When amorphous Sb29Ge10Se61 is calculated with r2SCAN+rVV10 (remark: a learned potential made the glass; this method failed its lab check; its conductivities tend to be low), the Allen-Feldman thermal conductivity at 300 K is 0.161 W/(m K) and the thermal diffusivity at 300 K is 0.124 mm²/s.

We ran r2SCAN+rVV10 on amorphous Si61La30B9 oxide (remark: a learned potential made the glass; this method failed its lab check; its conductivities tend to be low) and found that its Allen-Feldman thermal conductivity at 300 K is 0.640 W/(m K) and its thermal diffusivity at 300 K is 0.336 mm²/s.

We ran r2SCAN+rVV10 on non-crystalline Ge<sub>0.05</sub>Si<sub>0.15</sub>Te<sub>0.45</sub>S<sub>0.35</sub> (remark: a learned potential made the glass; the alloy has partly unmixed; this method failed its lab check; its conductivities tend to be low) and found that its Allen-Feldman thermal conductivity at 300 K is 0.129 W/(m K) and its thermal diffusivity at 300 K is 0.113 mm²/s.

We ran r2SCAN+rVV10 on non-crystalline Si<sub>0.75</sub>P<sub>0.11</sub>Mg<sub>0.08</sub>K<sub>0.06</sub>O<sub>1.885</sub> (remark: a learned potential made the glass; this method failed its lab check; its conductivities tend to be low) and found that its Allen-Feldman thermal conductivity at 300 K is 0.824 W/(m K) and its thermal diffusivity at 300 K is 0.487 mm²/s.

We ran r2SCAN+rVV10 on non-crystalline Cu<sub>0.3</sub>As<sub>0.1</sub>Te<sub>0.54</sub>Se<sub>0.06</sub> (remark: a learned potential made the glass; this method failed its lab check; its conductivities tend to be low) and found that its Allen-Feldman thermal conductivity at 300 K is 0.196 W/(m K) and its thermal diffusivity at 300 K is 0.128 mm²/s.

When amorphous Ta37La36Hf27 oxide is calculated with r2SCAN+rVV10 (remark: a learned potential made the glass; this method failed its lab check; its conductivities tend to be low), the Allen-Feldman thermal conductivity at 300 K is 0.711 W/(m K) and the thermal diffusivity at 300 K is 0.312 mm²/s.

When non-crystalline Ge<sub>0.39</sub>Si<sub>0.17</sub>Se<sub>0.44</sub> is calculated with r2SCAN+rVV10 (remark: a learned potential made the glass; this method failed its lab check; its conductivities tend to be low), the Allen-Feldman thermal conductivity at 300 K is 0.203 W/(m K) and the thermal diffusivity at 300 K is 0.140 mm²/s.

When non-crystalline As<sub>0.4</sub>Te<sub>0.33</sub>Se<sub>0.27</sub> is calculated with r2SCAN+rVV10 (remark: a learned potential made the glass; this method failed its lab check; its conductivities tend to be low), the Allen-Feldman thermal conductivity at 300 K is 0.134 W/(m K) and the thermal diffusivity at 300 K is 0.105 mm²/s.

We ran r2SCAN+rVV10 on amorphous Zr46Hf31Ta23 oxide (remark: a learned potential made the glass; this method failed its lab check; its conductivities tend to be low) and found that its Allen-Feldman thermal conductivity at 300 K is 0.884 W/(m K) and its thermal diffusivity at 300 K is 0.356 mm²/s.

We ran r2SCAN+rVV10 on non-crystalline Ge<sub>0.15</sub>P<sub>0.12</sub>Se<sub>0.73</sub> (remark: a learned potential made the glass; this method failed its lab check; its conductivities tend to be low) and found that its Allen-Feldman thermal conductivity at 300 K is 0.139 W/(m K) and its thermal diffusivity at 300 K is 0.107 mm²/s.

We ran r2SCAN+rVV10 on glassy Sn-Si-Mg-O (cation ratio Sn:Si:Mg = 66:20:14) (remark: a learned potential made the glass; this method failed its lab check; its conductivities tend to be low) and found that its Allen-Feldman thermal conductivity at 300 K is 0.722 W/(m K) and its thermal diffusivity at 300 K is 0.310 mm²/s.

We ran r2SCAN+rVV10 on non-crystalline H-B-C-N (27 at.% B, 23 at.% C and 19 at.% N, balance H, mass density 2.721 g cm⁻³) (remark: a learned potential made the glass; the glass is under strong stress; this method failed its lab check; its conductivities tend to be low) and found that its Allen-Feldman thermal conductivity at 300 K is 1.72 W/(m K) and its thermal diffusivity at 300 K is 0.743 mm²/s.

We ran r2SCAN+rVV10 on non-crystalline Ge<sub>0.12</sub>Si<sub>0.15</sub>Te<sub>0.38</sub>Se<sub>0.35</sub> (remark: a learned potential made the glass; this method failed its lab check; its conductivities tend to be low) and found that its Allen-Feldman thermal conductivity at 300 K is 0.125 W/(m K) and its thermal diffusivity at 300 K is 0.108 mm²/s.

We ran r2SCAN+rVV10 on amorphous Ge20S42Te38 (remark: a learned potential made the glass; the alloy has partly unmixed; this method failed its lab check; its conductivities tend to be low) and found that its Allen-Feldman thermal conductivity at 300 K is 0.142 W/(m K) and its thermal diffusivity at 300 K is 0.117 mm²/s.

We ran r2SCAN+rVV10 on non-crystalline Al<sub>0.55</sub>Si<sub>0.4</sub>B<sub>0.05</sub>O<sub>1.7</sub> (remark: a learned potential made the glass; this method failed its lab check; its conductivities tend to be low) and found that its Allen-Feldman thermal conductivity at 300 K is 1.03 W/(m K) and its thermal diffusivity at 300 K is 0.506 mm²/s.